CaAuBi in P6_3mc, hexagonal by r2SCAN+rVV10 → electrons per atom (filled shells, Au 5d) 9.7, band centre from the Fermi level (filled shells, Au 5d) -5.28 eV, electrons per atom (filled shells, Bi 6s) 1.8, band centre from the Fermi level (filled shells, Bi 6s) -11.88 eV, electrons per atom (filled shells, Bi 6p) 4.3, band centre from the Fermi level (filled shells, Bi 6p) -3.35 eV
La2CoGeN in P21/m by r2SCAN → electrons per atom (filled shells, La 5d) 1.8, band centre from the Fermi level (filled shells, La 5d) -2.24 eV, electrons per atom (filled shells, La 4f) 0.2, band centre from the Fermi level (filled shells, La 4f) -1.83 eV, electrons per atom (filled shells, Co 3d) 7.7, band centre from the Fermi level (filled shells, Co 3d) -2.02 eV
Ca4AsP2 in I-42d, tetragonal by r2SCAN → electrons per atom (filled shells, As 4s) 1.8, band centre from the Fermi level (filled shells, As 4s) -9.40 eV, electrons per atom (filled shells, As 4p) 4.8, band centre from the Fermi level (filled shells, As 4p) -1.17 eV, electrons per atom (filled shells, P 3p) 4.8, band centre from the Fermi level (filled shells, P 3p) -1.16 eV
Ag2HgSiTeSe3 in Cm, monoclinic by r2SCAN+rVV10 → electrons per atom (filled shells, Ag 4d) 9.9, band centre from the valence band top (filled shells, Ag 4d) -3.71 eV, electrons per atom (filled shells, Hg 5d) 10, band centre from the valence band top (filled shells, Hg 5d) -7.09 eV, electrons per atom (filled shells, Si 3p) 2.3, electrons per atom (filled shells, Te 5s) 1.8
LaMgTe2 in Amm2, orthorhombic by r2SCAN+rVV10 → electrons per atom (filled shells, La 5d) 2.2, electrons per atom (filled shells, La 4f) 0.2, band centre from the Fermi level (filled shells, La 4f) -2.23 eV, electrons per atom (filled shells, Te 5s) 1.7, band centre from the Fermi level (filled shells, Te 5s) -11.62 eV, electrons per atom (filled shells, Te 5p) 4.7
ScMnNiSi2 in I-4m2, tetragonal by r2SCAN → electrons per atom (filled shells, Si 3p) 3.3, band centre from the Fermi level (filled shells, Si 3p) -3.83 eV
BaPdSb3 in Cmcm, orthorhombic by r2SCAN+rVV10 → electrons per atom (filled shells, Sb 5p) 3.6, band centre from the Fermi level (filled shells, Sb 5p) -3.11 eV
Zr6Co16Si7 G phase by r2SCAN → electrons per atom (filled shells, Zr 4d) 3.1, band centre from the Fermi level (filled shells, Zr 4d) -2.36 eV, electrons per atom (filled shells, Co 3d) 7.9, band centre from the Fermi level (filled shells, Co 3d) -2.13 eV, electrons per atom (filled shells, Si 3p) 3.2, band centre from the Fermi level (filled shells, Si 3p) -4.17 eV